{"compound": "SrSn2As2", "space_group": "R-3m", "method": "r2SCAN+rVV10", "√⟨u_c²⟩ of Sr at 298 K [angstrom]": 0.109, "rms displacement of Sr perpendicular to c at 298 K [angstrom]": 0.097, "√⟨u_c²⟩ of Sn at 298 K [angstrom]": 0.098, "rms displacement of Sn perpendicular to c at 298 K [angstrom]": 0.104, "√⟨u_c²⟩ of As at 298 K [angstrom]": 0.099, "rms displacement of As perpendicular to c at 298 K [angstrom]": 0.092}
{"compound": "parsonsite (Pb2UO2(PO4)2)", "method": "DFT (r2SCAN)", "rms vibrational amplitude of P in the a direction at 298 K [angstrom]": 0.079, "rms vibrational amplitude of P in the b direction at 298 K [angstrom]": 0.094, "√⟨u_c²⟩ of P at 298 K [angstrom]": 0.090, "rms vibrational amplitude of O in the a direction at 298 K [angstrom]": 0.112, "rms vibrational amplitude of O in the b direction at 298 K [angstrom]": 0.124, "√⟨u_c²⟩ of O at 298 K [angstrom]": 0.126}
{"compound": "LiBO2", "space_group": "I-42d", "method": "DFT (r2SCAN)", "√⟨u_c²⟩ of Li at 298 K [angstrom]": 0.120, "rms displacement of Li perpendicular to c at 298 K [angstrom]": 0.087, "√⟨u_c²⟩ of B at 298 K [angstrom]": 0.060, "rms displacement of B perpendicular to c at 298 K [angstrom]": 0.059, "√⟨u_c²⟩ of O at 298 K [angstrom]": 0.068, "rms displacement of O perpendicular to c at 298 K [angstrom]": 0.061}
{"compound": "Mo2FeB2", "space_group": "P4/mbm", "method": "DFT (r2SCAN)", "√⟨u_c²⟩ of Mo at 298 K [angstrom]": 0.046, "rms displacement of Mo perpendicular to c at 298 K [angstrom]": 0.047, "√⟨u_c²⟩ of Fe at 298 K [angstrom]": 0.065, "rms displacement of Fe perpendicular to c at 298 K [angstrom]": 0.052, "√⟨u_c²⟩ of B at 298 K [angstrom]": 0.060, "rms displacement of B perpendicular to c at 298 K [angstrom]": 0.065}
{"compound": "BaMnSiSe4", "space_group": "P21/m", "method": "r2SCAN+rVV10", "rms vibrational amplitude of Ba in the a direction at 298 K [angstrom]": 0.119, "rms vibrational amplitude of Ba in the b direction at 298 K [angstrom]": 0.137, "√⟨u_c²⟩ of Ba at 298 K [angstrom]": 0.107, "rms vibrational amplitude of Mn in the a direction at 298 K [angstrom]": 0.127, "rms vibrational amplitude of Mn in the b direction at 298 K [angstrom]": 0.140, "√⟨u_c²⟩ of Mn at 298 K [angstrom]": 0.121}
{"compound": "stannite-type Cu2HgSnTe4", "method": "r2SCAN+rVV10", "√⟨u_c²⟩ of Te at 298 K [angstrom]": 0.115, "rms displacement of Te perpendicular to c at 298 K [angstrom]": 0.116}